InY2Ag in P4/mmm, #123
functional: hybrid DFT (HSE06)
density of states N(E) averaged over approximately EF ± 0.2 eV: 0.446 states/eV per atom
mean carrier speed at the Fermi energy: 5.257 10⁵ m/s
arithmetic mean of the Voigt and Reuss shear moduli: 34.52 GPa
Hill Young's modulus EH: 87.94 GPa
elastic stiffness c11: 95.89 GPa
elastic stiffness c12: 42.74 GPa

Sc2InP in R-3m, #166
functional: GAM
density of states N(E) averaged over approximately EF ± 0.2 eV: 0.602 states/eV per atom
mean carrier speed at the Fermi energy: 4.197 10⁵ m/s

Ca2HgCuP2 in P-6m2, #187
functional: r2SCAN+SOC
density of states N(E) averaged over approximately EF ± 0.2 eV: 0.389 states/eV per atom

LaRh2B2O in I4/mmm, #139
functional: hybrid DFT (HSE06)
density of states N(E) averaged over approximately EF ± 0.2 eV: 0.279 states/eV per atom
arithmetic mean of the Voigt and Reuss shear moduli: 104.0 GPa
Hill Young's modulus EH: 267.9 GPa
elastic stiffness c11: 327.9 GPa
elastic stiffness c12: 155.8 GPa
elastic stiffness c13: 147.6 GPa